{"compound": "Sc3CoBi", "space_group": "P21/m", "method": "r2SCAN", "distance to the convex hull [meV per atom]": 78, "cohesive energy (E_coh) [eV per atom]": 4.25, "N(EF) [per eV per atom]": 0.64, "unrenormalized Sommerfeld coefficient γ0 [mJ/(mol K²)]": 7.55, "mass per unit volume [g/cm^3]": 6.15, "formation energy E_f calculated with spin–orbit coupling (SOC) [eV per atom]": -0.421}
{"compound": "Sc2InAl2", "space_group": "Cmmm", "method": "r2SCAN, quasi-harmonic to first order, at constant pressure, with the electrons' part, if any", "constant-pressure heat capacity Cp at 300 K computed with the r2SCAN functional [J/(mol K)]": 118.0}
{"compound": "MnTaTe₂", "space_group": "#14", "system": "ultrathin sheet, 1 layer", "method": "PBEsol+DMFT", "remark": "doubtful: the k-mesh, or the interpolation on it, may be too coarse", "coefficient of the T-linear term in the electronic heat capacity [mJ/(mol K²)]": 25.924}
{"compound": "MgIrAs", "space_group": "Pnma", "method": "r2SCAN", "distance to the convex hull [meV per atom]": 92, "cohesive energy (E_coh) [eV per atom]": 4.37, "N(EF) [per eV per atom]": 0.32, "unrenormalized Sommerfeld coefficient γ0 [mJ/(mol K²)]": 2.28, "mass per unit volume [g/cm^3]": 9.84, "formation energy E_f calculated with spin–orbit coupling (SOC) [eV per atom]": -0.458}
{"compound": "Ta₄CaSe₈", "space_group": "#166", "method": "r2SCAN", "distance to the convex hull [meV per atom]": 105, "cohesive energy (E_coh) [eV per atom]": 5.19, "N(EF) [per eV per atom]": 0.52, "unrenormalized Sommerfeld coefficient γ0 [mJ/(mol K²)]": 15.9, "mass per unit volume [g/cm^3]": 7.42, "formation energy E_f calculated with spin–orbit coupling (SOC) [eV per atom]": -1.021}
{"compound": "Co₂N", "space_group": "#58", "method": "PBEsol+DMFT", "coefficient of the T-linear term in the electronic heat capacity [mJ/(mol K²)]": 14.898}
{"compound": "PtNiRu2", "space_group": "P4mm", "method": "PBEsol+DMFT", "coefficient of the T-linear term in the electronic heat capacity [mJ/(mol K²)]": 15.104}
{"compound": "rhombohedral graphite (C)", "space_group": "#166", "method": "r2SCAN+rVV10, quasi-harmonic to first order, at constant pressure, with the electrons' part, if any", "constant-pressure heat capacity Cp at 300 K computed with the r2SCAN functional [J/(mol K)]": 8.5, "measured": "C (diamond, Fd-3m): heat capacity = 6.03 J/(mol K) (normal conditions)"}